DFT results

1. monoclinic La$_{10}$Na$_{8}$N$_{2}$S$_{17}$ (Cm): r²SCAN magnetic moment 0.00 μB per formula unit
2. orthorhombic Ni$_{2}$Co$_{6}$Ru (Immm): GAM (remark: another spin order may be lower) magnetic moment 12.93 μB per formula unit
3. tetragonal SnPuAc (I4/mmm): GGA-PBE total magnetic moment 6.31 μB per formula unit
4. tetragonal AlNi$_{2}$Mg$_{2}$ (I4/mmm): GGA-PBEsol magnetic moment 0.00 μB/formula unit
5. hexagonal Bi$_{3}$Y$_{3}$Ca$_{2}$ (P6$_{3}$/mcm): r2SCAN+rVV10 (remark: the magnetic order is undecided) total magnetic moment 1.53 μB/formula unit
6. trigonal ScTlS$_{2}$ (P$\bar{3}$m1): HSE total magnetic moment per formula unit 0.00 μ_B
7. Sr2InIrO6 (Fm-3m): r²SCAN total magnetic moment 2.0 μB/formula unit
8. rhombohedral Al$_{3}$MnLi$_{3}$O$_{7}$ (R$\bar{3}$m): r2SCAN+U magnetic moment 0.00 μB per formula unit
9. hexagonal InY$_{4}$N$_{3}$ (P6$_{3}$/mmc): r2SCAN+rVV10 total magnetic moment 0.00 μB per formula unit
10. Fe9Se10 (P-1): HSE (remark: another spin order may be lower) total spin moment 34.0 μB/formula unit
11. orthorhombic Ga$_{2}$Ir$_{3}$Fe$_{3}$ (Pmmm): r²SCAN total magnetic moment 0.00 μB per formula unit
12. orthorhombic VTaTi$_{2}$ZrN$_{5}$ (Imm2): PW91 (remark: another spin order may be lower) total magnetic moment 1.04 μB per formula unit
13. Bi6TeO12 (R-3): r²SCAN net magnetic moment 0.00 μB per formula unit
14. Sn2SbO6 (Cc): r2SCAN+rVV10 net moment 0.00 μB/formula unit
15. triclinic C$_{10}$H$_{6}$Cl$_{2}$CuI$_{4}$N$_{2}$ (P$\bar{1}$): LDA+U net moment 1.0 μB/formula unit
16. CoNi2Si6 (Immm): r²SCAN magnetic moment per formula unit 0.00 μB